Sn$_{10}$Nb$_{2}$Cs$_{5}$ (space group Amm2, orthorhombic) by r2SCAN meta-GGA → density 5.13 g/cm³, energy above competing phases 87 meV/atom, cohesive energy 3.09 eV/atom, states at Fermi level 0.55 per eV per atom
hexagonal AlCsF$_{4}$ (space group P$\bar{6}$2m, hexagonal) by DFT (PBE) → density 3.85 g/cm³, energy above competing phases 7 meV/atom, cohesive energy 4.80 eV/atom
Cr5ReB3 (space group Ima2) by r2SCAN meta-GGA → density 9.13 g/cm³, energy above competing phases 44 meV/atom, cohesive energy 5.08 eV/atom, states at Fermi level 0.70 per eV per atom
CuBaAs (space group P6$_{3}$/mmc, hexagonal) by r2SCAN+rVV10 → density 6.18 g/cm³, energy above competing phases -43 meV/atom, cohesive energy 4.05 eV/atom, states at Fermi level 0.07 per eV per atom
AlB2-type CaSi$_{2}$ by r2SCAN meta-GGA → density 2.62 g/cm³, cohesive energy 4.14 eV/atom, states at Fermi level 0.51 per eV per atom; vs lab value: CaSi2 (R-3m): density = 2.5 g/cm³ (298 K)
CdRbAs (space group P6$_{3}$/mmc, hexagonal) by r2SCAN+rVV10 → density 4.80 g/cm³, energy above competing phases 29 meV/atom, cohesive energy 2.25 eV/atom
Zn$_{3}$Ni$_{2}$Sc (space group P6/mmm, hexagonal) by r2SCAN meta-GGA → density 6.94 g/cm³, energy above competing phases 3 meV/atom, cohesive energy 3.31 eV/atom, states at Fermi level 0.71 per eV per atom
CdNa$_{7}$BC$_{57}$ (space group P1, triclinic) by DFT (PBEsol) → density 2.16 g/cm³, states at Fermi level 0.24 per eV per atom
IrRa$_{2}$H$_{4}$ (space group Immm, orthorhombic) by r2SCAN meta-GGA → density 7.35 g/cm³, energy above competing phases 86 meV/atom, cohesive energy 3.26 eV/atom, states at Fermi level 0.22 per eV per atom
Cr$_{2}$MnO$_{8}$ (space group P$\bar{1}$, triclinic) by r2SCAN+U → density 3.19 g/cm³, energy above competing phases 52 meV/atom
KFe2As2 (space group I4/mmm) by r2SCAN meta-GGA → density 4.62 g/cm³, energy above competing phases -83 meV/atom, cohesive energy 3.58 eV/atom
RbCuCl4 (space group C2/c) by r2SCAN+rVV10 → density 3.15 g/cm³, energy above competing phases 28 meV/atom, cohesive energy 2.92 eV/atom
CaHfF6 (space group Fm-3m) by r2SCAN meta-GGA → density 3.59 g/cm³, cohesive energy 5.85 eV/atom
Sr$_{5}$As$_{3}$H (space group P6$_{3}$/mcm, hexagonal) by r2SCAN+rVV10 → density 4.52 g/cm³, energy above competing phases -32 meV/atom, cohesive energy 3.64 eV/atom
CoSc (space group Pm$\bar{3}$m, cubic) by r2SCAN meta-GGA → density 5.58 g/cm³, energy above competing phases -77 meV/atom, cohesive energy 4.67 eV/atom, states at Fermi level 0.28 per eV per atom
NiCoFeSi (space group F$\bar{4}$3m, cubic) by r2SCAN meta-GGA → density 7.58 g/cm³, energy above competing phases 117 meV/atom, cohesive energy 4.98 eV/atom, states at Fermi level 0.40 per eV per atom
N$_{3}$S$_{20}$Cl$_{4}$As (space group P1, triclinic) by r2SCAN+D4 → density 1.96 g/cm³, energy above competing phases 78 meV/atom
NaCdAuO2 (space group I4mm) by r2SCAN+rVV10 → density 8.62 g/cm³, cohesive energy 3.41 eV/atom
NiFe$_{3}$N (space group P4/mmm, tetragonal) by DFT (PBE) → density 7.45 g/cm³, energy above competing phases 39 meV/atom, cohesive energy 5.00 eV/atom, states at Fermi level 0.52 per eV per atom
BiScF6 (space group Imma) by DFT (PBE) → density 3.09 g/cm³, energy above competing phases 34 meV/atom, cohesive energy 4.86 eV/atom
Pb2Th3O8 (space group P4/mmm) by r2SCAN meta-GGA → density 8.38 g/cm³, cohesive energy 6.81 eV/atom
CrSc$_{2}$O$_{5}$ (space group Imm2, orthorhombic) by r2SCAN+U → density 3.74 g/cm³, energy above competing phases 103 meV/atom
Ba$_{3}$Ti$_{3}$O$_{12}$B$_{2}$ (space group P31m, trigonal) by r2SCAN meta-GGA → density 4.95 g/cm³, energy above competing phases 13 meV/atom, cohesive energy 6.53 eV/atom
AlAu$_{2}$Ca (space group R$\bar{3}$m, rhombohedral) by r2SCAN meta-GGA → density 8.83 g/cm³, energy above competing phases 41 meV/atom, cohesive energy 3.81 eV/atom, states at Fermi level 0.43 per eV per atom